First-principles data

At the r2SCAN level, SrFeRuAs2 (space group I-4m2) shows a site-averaged Fe spin moment (incl. induced contributions) of 2.62 Bohr magnetons.
At the r²SCAN+U level, rhombohedral copper(II) phosphate (space group No. 146) (remark: Some of its fitted couplings may be false, so none of these values can be relied on) shows a site-averaged Cu spin moment (incl. induced contributions) of 1 Bohr magnetons.
According to r2SCAN, monoclinic MnV₂S₄ (space group No. 12) has a site-averaged Mn spin moment (incl. induced contributions) of 4.63 Bohr magnetons and a site-averaged V spin moment (incl. induced contributions) of 1.82 Bohr magnetons.
According to r2SCAN, Ba2V2OSe2F2 (space group I4/mmm) has a site-averaged V spin moment (incl. induced contributions) of 3 Bohr magnetons.
According to r²SCAN+U, trigonal YCrTeO₆ (space group No. 163) has a site-averaged Cr spin moment (incl. induced contributions) of 3 Bohr magnetons.
According to r²SCAN+U+rVV10, orthorhombic NiPd(NH₃)₄(C₂O₄)₂·4H₂O (space group No. 23) has a site-averaged Ni spin moment (incl. induced contributions) of 2 Bohr magnetons.
According to r2SCAN, tetragonal Sr₂MnTeO₆ (space group No. 87) has a site-averaged Mn spin moment (incl. induced contributions) of 4.94 Bohr magnetons.
At the r2SCAN level, CaMn2As2 (space group I4/mmm) shows a site-averaged Mn spin moment (incl. induced contributions) of 4.34 Bohr magnetons.
According to r2SCAN, orthorhombic Zr₃Ti₂Cu₃ (space group No. 71) has a site-averaged Ti spin moment (incl. induced contributions) of 0.51 Bohr magnetons.
At the r²SCAN+U level, triclinic Er₂Cu(SO₄)₂(TeO₃)₂ (space group No. 2) shows a site-averaged Cu spin moment (incl. induced contributions) of 1 Bohr magnetons.
According to r²SCAN+U, orthorhombic LaMo₂F₁₁ (space group No. 72) has a site-averaged Mo spin moment (incl. induced contributions) of 2 Bohr magnetons.
According to r2SCAN, PdAlCrO6 (space group P42nm) has a site-averaged Cr spin moment (incl. induced contributions) of 1 Bohr magnetons.
According to r2SCAN, monoclinic Na₃Fe₂Br₈ (space group No. 12) has a site-averaged Fe spin moment (incl. induced contributions) of 4.49 Bohr magnetons.
At the r²SCAN+rVV10 level, trigonal NaLiTcBr₆ (space group No. 163) shows a site-averaged Tc spin moment (incl. induced contributions) of 3 Bohr magnetons.
According to r²SCAN+U, cubic MnSnF₆ (space group No. 225) has a site-averaged Mn spin moment (incl. induced contributions) of 5 Bohr magnetons.
At the r2SCAN level, hexagonal SrNi₂Pt₃ (space group No. 191) shows a site-averaged Ni spin moment (incl. induced contributions) of 0.59 Bohr magnetons.